DFT results

r2SCAN with HSE06 band edges gives a Ge self-interstitial (Ge$_{i}$) in cubic GeHf$_3$O$_8$ (P$\bar{4}$3m) (in the growth that favours it most) a formation energy with Fermi level at valence band top (charge +4) of -5.84 eV, a formation energy with Fermi level at valence band top (charge +2) of 0.56 eV, a formation energy with Fermi level at valence band top (charge +1) of 4.82 eV, a formation energy with Fermi level at valence band top (charge 0) of 7.84 eV and a formation energy with Fermi level at valence band top (charge -1) of 11.83 eV.

r2SCAN+rVV10 predicts that monoclinic CoSe$_2$Te (P2$_1$/m) (at 300 K) has a frequency below which heat is carried in 100 nm grains (50%) of 62 cm-1 and a frequency below which heat is carried in 100 nm grains (90%) of 157 cm-1.

r2SCAN+rVV10 predicts that amorphous Hf60Zr28Al12 oxide (remark: a learned potential made the glass; this method failed its lab check; its conductivities tend to be low) has a Allen-Feldman thermal conductivity at 300 K of 0.900 W/(m K) and a thermal diffusivity at 300 K of 0.349 mm²/s.

BEEF-vdW predicts that trigonal Ta$_2$V$_4$W$_3$ (P$\bar{3}$m1) has a density of states within about 0.2 eV of the Fermi level of 1.170 states/eV per atom.

DFT (r2SCAN) predicts that Sr3Al2Si4 (C2/m) has a colour CIELAB (L*) of 62, a colour CIELAB (a*) of 1, a colour CIELAB (b*) of -11 and a colour CIELAB (C*) of 11.

hybrid DFT (HSE06) gives rhombohedral Cu$_3$STe$_3$V(10$\bar{1}$1) (R3m) (half a plane of Cu termination above Te, from the bulk band edges) a surface electron affinity of 3.47 eV.

r2SCAN+rVV10 predicts that the Os(0001)/ML ZrSe$_2$ contact (remark: the sheet didn't stay whole) has a unrelaxed work of separation of 1.917 J/m², a spacing of 2.302 Å, a work function of the contact of 5.401 eV and a change of vacuum level on adding the sheet of -0.421 eV.

DFT (r2SCAN) predicts that tetragonal NbPd$_{14}$Sb (P4/mmm) has an interband ε2 (0.5 eV) of 109, an interband ε2 (0.75 eV) of 67, an interband ε2 (1 eV) of 51, an interband ε2 (1.25 eV) of 45, an interband ε2 (1.5 eV) of 42 and an interband ε2 (2 eV) of 29.